| Compound | Space group | Theory | Eg (HSE06+SOC) [eV] |
|---|---|---|---|
| AuLiO2 | No. 98 | HSE06 with spin-orbit coupling | 3.02 |